Calculations on AlO3V (space group R-3, No. 148) (temperature: 300) with Boltzmann equation in the hybrid HSE06 yield a mean relative phonon linewidth at 300 K (BTE, HSE06) of 0.97 % and a κ_C/(κ_P + κ_C) at 300 K (phonon BTE, HSE06) of 2.20 %. Calculations on Mg4O5V (space group P-3m1, No. 164) (temperature: 300) with Boltzmann equation in the hybrid HSE06 yield a mean relative phonon linewidth at 300 K (BTE, HSE06) of 0.98 % and a κ_C/(κ_P + κ_C) at 300 K (phonon BTE, HSE06) of 2.57 %.